Calculated properties

r²SCAN+rVV10 run on monoclinic Ge4SSe3 (#6) finished: unit-cell volume = 184.4 Å³, number of formula units Z = 1
r²SCAN run on tetragonal SrMoF6 (#87) finished: unit-cell volume = 333.0 Å³, number of atoms in the cell = 16, volume per atom = 20.81 Å³
HSE run on Sr3V2O8 (Cmce) finished: unit-cell volume = 786.8 Å³, number of formula units Z = 4
r²SCAN run on HfTiRu2O8 (P2/m) finished: unit-cell volume (12 atoms) = 132.6 Å³